Computed values

When a dilute Bi dopant in NbNiP in No. 62 is calculated with r2SCAN (remark: it replaces P), the heat of solution at saturation is 2.96 eV and the change of volume is 15.2 Å³ per solute atom. When a dilute Mn dopant in Y5Pd2In4 in No. 55 is calculated with r2SCAN (remark: it replaces In), the heat of solution at saturation is 0.34 eV, the change of volume is -1.7 Å³ per solute atom and the solute moment is 4.3 μB. When a dilute Pd dopant in C14 Laves phase TiFe2 is calculated with r2SCAN (remark: it replaces Fe), the heat of solution at saturation is 0.74 eV, the change of volume is 5.0 Å³ per solute atom and the solute moment is 0.2 μB. When a dilute Sb dopant in Co3NiSi8 in No. 221 is calculated with r2SCAN (remark: it replaces Si), the heat of solution at saturation is 1.52 eV, the change of volume is 10.2 Å³ per solute atom and the strongest binding with a neighbouring vacancy is 0.60 eV. We ran r2SCAN+rVV10 on a dilute Ba dopant in Td-tungsten ditelluride (remark: it replaces Te) and found that its heat of solution at saturation is 3.00 eV and its change of volume is 6.3 Å³ per solute atom. When a dilute Si dopant in Ti8ON7 in No. 225 is calculated with r2SCAN (remark: it replaces Ti), the heat of solution at saturation is 3.61 eV and the change of volume is -3.3 Å³ per solute atom.